According to r²SCAN, orthorhombic Rh5Zr2Hf (Pbam, No. 55) has a minimum Hf–Rh interatomic distance of 2.64 angstrom and a minimum Zr–Rh interatomic distance of 2.69 angstrom.

According to r²SCAN, tetragonal Ga6RuLa (P4/mmm, No. 123) has a closest Ga–Ga contact distance of 2.42 angstrom, a minimum Ru–Ga interatomic distance of 2.54 angstrom and a minimum La–Ga interatomic distance of 3.27 angstrom.

At the r2SCAN+rVV10 level, monoclinic LaTl3Cl6 (P21/c, No. 14) shows a minimum La–Cl interatomic distance of 2.78 angstrom and a minimum Tl–Cl interatomic distance of 3.08 angstrom.

At the r²SCAN level, tetragonal SnPdRhSrSb (P4/nmm, No. 129) shows a minimum Rh–Sb interatomic distance of 2.58 angstrom, a minimum Rh–Sn interatomic distance of 2.66 angstrom, a minimum Pd–Sb interatomic distance of 2.71 angstrom and a minimum Sr–Pd interatomic distance of 3.46 angstrom.